[r2SCAN+rVV10] calcium gallium antimonide (Ca5Ga2Sb6) [Pbam]: electron DOS mass mde = 0.67 m_e, electron effective density of states (Nc) at 300 K = 1.4e+19 cm⁻³, splitting between the lowest and second-lowest conduction bands = 0.00 eV, hole effective mass mh* = 0.37 m_e, effective hole mass for density of states calculations = 1.1 m_e, valence-band effective DOS at 300 K = 3e+19 cm⁻³
[r2SCAN+U] MgFe3(PO4)3 [P1]: electron DOS mass mde = 11 m_e, electron effective density of states (Nc) at 300 K = 8.7e+20 cm⁻³, spacing of the two lowest conduction bands in the spin channel of the CBM = 0.07 eV, hole effective mass mh* = 36 m_e, effective hole mass for density of states calculations = 14 m_e, valence-band effective DOS at 300 K = 1.4e+21 cm⁻³
[r2SCAN+rVV10] Rb6OSI2 [Fm-3m]: electron DOS mass mde = 0.35 m_e, electron effective density of states (Nc) at 300 K = 5.1e+18 cm⁻³, splitting between the lowest and second-lowest conduction bands = 1.15 eV, hole effective mass mh* = 1.4 m_e, effective hole mass for density of states calculations = 4.9 m_e, valence-band effective DOS at 300 K = 2.7e+20 cm⁻³
[r2SCAN+rVV10] Sr2HgAsP [Cmc2_1]: electron DOS mass mde = 0.14 m_e, electron effective density of states (Nc) at 300 K = 1.4e+18 cm⁻³, splitting between the lowest and second-lowest conduction bands = 0.74 eV, hole effective mass mh* = 0.40 m_e, effective hole mass for density of states calculations = 0.53 m_e, valence-band effective DOS at 300 K = 9.8e+18 cm⁻³
[r2SCAN+U] potassium sodium manganese fluoride (K2NaMnF6) [I4/mmm]: electron DOS mass mde = 5.3 m_e, electron effective density of states (Nc) at 300 K = 3.1e+20 cm⁻³, energy separation to the opposite-spin conduction band minimum = 2.05 eV, hole effective mass mh* = 11 m_e, effective hole mass for density of states calculations = 7.3 m_e, valence-band effective DOS at 300 K = 4.9e+20 cm⁻³
[r2SCAN] CaGaO2Br [C2/m]: electron DOS mass mde = 0.38 m_e, electron effective density of states (Nc) at 300 K = 6e+18 cm⁻³, splitting between the lowest and second-lowest conduction bands = 1.92 eV, hole effective mass mh* = 1.7 m_e, effective hole mass for density of states calculations = 3.9 m_e, valence-band effective DOS at 300 K = 1.9e+20 cm⁻³
[r2SCAN+rVV10] CsBrCl [I4/mmm]: electron DOS mass mde = 3.2 m_e, electron effective density of states (Nc) at 300 K = 1.4e+20 cm⁻³, splitting between the lowest and second-lowest conduction bands = 2.31 eV, hole effective mass mh* = 1.4 m_e, effective hole mass for density of states calculations = 5.4 m_e, valence-band effective DOS at 300 K = 3.1e+20 cm⁻³
[r2SCAN] GaPO3S [P1]: electron DOS mass mde = 0.51 m_e, electron effective density of states (Nc) at 300 K = 9.1e+18 cm⁻³, splitting between the lowest and second-lowest conduction bands = 2.04 eV, hole effective mass mh* = 4.7 m_e, effective hole mass for density of states calculations = 5.7 m_e, valence-band effective DOS at 300 K = 3.4e+20 cm⁻³
[r2SCAN] Rb5Li6B11O22 [C2]: electron DOS mass mde = 0.64 m_e, electron effective density of states (Nc) at 300 K = 1.3e+19 cm⁻³, splitting between the lowest and second-lowest conduction bands = 0.75 eV, hole effective mass mh* = 18 m_e, effective hole mass for density of states calculations = 13 m_e, valence-band effective DOS at 300 K = 1.2e+21 cm⁻³
[r2SCAN+rVV10] C17H13NO4Ti [P21]: electron DOS mass mde = 6.5 m_e, electron effective density of states (Nc) at 300 K = 4.1e+20 cm⁻³, splitting between the lowest and second-lowest conduction bands = 0.00 eV, hole effective mass mh* = 10 m_e, effective hole mass for density of states calculations = 14 m_e, valence-band effective DOS at 300 K = 1.3e+21 cm⁻³
[r2SCAN] lithium titanium oxide (Li6Ti2O7) [P-1]: electron DOS mass mde = 5.9 m_e, electron effective density of states (Nc) at 300 K = 3.6e+20 cm⁻³, splitting between the lowest and second-lowest conduction bands = 0.24 eV, hole effective mass mh* = 2.3 m_e, effective hole mass for density of states calculations = 5.1 m_e, valence-band effective DOS at 300 K = 2.9e+20 cm⁻³
[r2SCAN+rVV10] Rb2PbUS4 [P2/m]: electron DOS mass mde = 4.4 m_e, electron effective density of states (Nc) at 300 K = 2.3e+20 cm⁻³, spacing of the two lowest conduction bands in the spin channel of the CBM = 0.07 eV, hole effective mass mh* = 2.6 m_e, effective hole mass for density of states calculations = 5.4 m_e, valence-band effective DOS at 300 K = 3.1e+20 cm⁻³
[r2SCAN+rVV10] potassium magnesium plutonium chloride (KMgPuCl6) [P-31c]: electron DOS mass mde = 15 m_e, electron effective density of states (Nc) at 300 K = 1.5e+21 cm⁻³, spacing of the two lowest conduction bands in the spin channel of the CBM = 0.00 eV, energy separation to the opposite-spin conduction band minimum = 1.66 eV, effective hole mass for density of states calculations = 24 m_e, valence-band effective DOS at 300 K = 3e+21 cm⁻³
[r2SCAN] potassium praseodymium samarium oxide (K3Pr2SmO6) [C2/m]: electron DOS mass mde = 1.5 m_e, electron effective density of states (Nc) at 300 K = 4.6e+19 cm⁻³, splitting between the lowest and second-lowest conduction bands = 0.62 eV, hole effective mass mh* = 3.5 m_e, effective hole mass for density of states calculations = 7.2 m_e, valence-band effective DOS at 300 K = 4.8e+20 cm⁻³
[r2SCAN] silver mercury palladium fluoride (AgHg2PdF8) [P2/m]: electron DOS mass mde = 4.7 m_e, electron effective density of states (Nc) at 300 K = 2.6e+20 cm⁻³, spacing of the two lowest conduction bands in the spin channel of the CBM = 0.15 eV, hole effective mass mh* = 4.2 m_e, effective hole mass for density of states calculations = 6.5 m_e, valence-band effective DOS at 300 K = 4.2e+20 cm⁻³
[r2SCAN+rVV10] C13H9ClOS [P2_1]: electron DOS mass mde = 2.3 m_e, electron effective density of states (Nc) at 300 K = 8.5e+19 cm⁻³, splitting between the lowest and second-lowest conduction bands = 0.08 eV, hole effective mass mh* = 3.6 m_e, effective hole mass for density of states calculations = 6.7 m_e, valence-band effective DOS at 300 K = 4.3e+20 cm⁻³
[r2SCAN+rVV10] PbInBr3 [P21/m]: electron DOS mass mde = 1.2 m_e, electron effective density of states (Nc) at 300 K = 3.4e+19 cm⁻³, splitting between the lowest and second-lowest conduction bands = 0.03 eV, hole effective mass mh* = 1.3 m_e, effective hole mass for density of states calculations = 2.6 m_e, valence-band effective DOS at 300 K = 1e+20 cm⁻³
[r2SCAN+rVV10] ordered CuI0.5Br0.5 [I-42d]: electron DOS mass mde = 0.19 m_e, electron effective density of states (Nc) at 300 K = 2.1e+18 cm⁻³, splitting between the lowest and second-lowest conduction bands = 1.65 eV, hole effective mass mh* = 1.1 m_e, effective hole mass for density of states calculations = 2.6 m_e, valence-band effective DOS at 300 K = 1e+20 cm⁻³
[r2SCAN+rVV10] Rb11O5Br [C2/m]: electron DOS mass mde = 0.44 m_e, electron effective density of states (Nc) at 300 K = 7.4e+18 cm⁻³, splitting between the lowest and second-lowest conduction bands = 1.82 eV, hole effective mass mh* = 2.7 m_e, effective hole mass for density of states calculations = 4.9 m_e, valence-band effective DOS at 300 K = 2.7e+20 cm⁻³
[r2SCAN+rVV10] ordered BeBr0.5Cl1.5 [Cm]: electron DOS mass mde = 0.61 m_e, electron effective density of states (Nc) at 300 K = 1.2e+19 cm⁻³, splitting between the lowest and second-lowest conduction bands = 0.17 eV, hole effective mass mh* = 5.4 m_e, effective hole mass for density of states calculations = 6.9 m_e, valence-band effective DOS at 300 K = 4.6e+20 cm⁻³
[r2SCAN] aluminum uranium oxide (Al2UO6) [C2/m]: electron DOS mass mde = 19 m_e, electron effective density of states (Nc) at 300 K = 2.1e+21 cm⁻³, splitting between the lowest and second-lowest conduction bands = 0.01 eV, hole effective mass mh* = 2.0 m_e, effective hole mass for density of states calculations = 4.1 m_e, valence-band effective DOS at 300 K = 2.1e+20 cm⁻³
[r2SCAN] Cs3PuO4(OH)2·H2O [P2_1/c]: electron DOS mass mde = 16 m_e, electron effective density of states (Nc) at 300 K = 1.7e+21 cm⁻³, spacing of the two lowest conduction bands in the spin channel of the CBM = 0.00 eV, energy separation to the opposite-spin conduction band minimum = 0.07 eV, effective hole mass for density of states calculations = 27 m_e, valence-band effective DOS at 300 K = 3.6e+21 cm⁻³
[r2SCAN] manganese rhodium selenide (MnRh5Se8) [F-43m]: electron DOS mass mde = 0.76 m_e, electron effective density of states (Nc) at 300 K = 1.7e+19 cm⁻³, spacing of the two lowest conduction bands in the spin channel of the CBM = 0.12 eV, energy separation to the opposite-spin conduction band minimum = 0.43 eV, hole effective mass mh* = 1.1 m_e, effective hole mass for density of states calculations = 2.7 m_e
[r2SCAN+rVV10] C5H6N4O [P2_1]: electron DOS mass mde = 4.6 m_e, electron effective density of states (Nc) at 300 K = 2.5e+20 cm⁻³, splitting between the lowest and second-lowest conduction bands = 0.00 eV, hole effective mass mh* = 21 m_e, effective hole mass for density of states calculations = 10 m_e, valence-band effective DOS at 300 K = 8.4e+20 cm⁻³